ThNI [P4/nmm] was studied in G0W0 with the Bethe-Salpeter equation (from r2SCAN), where its G0W0-BSE energy of the first direct exciton equals 4.14 eV and its calculated binding energy of the exciton associated with the optical gap equals 0.20 eV.